Be3HgTe4 (space group P-43m) by WC (remark: doubtful: it includes the strain energy of another functional's geometry) → energy of mixing ΔE_mix (reference states: HgTe and BeTe, both in space group F-43m) 57.59 meV per atom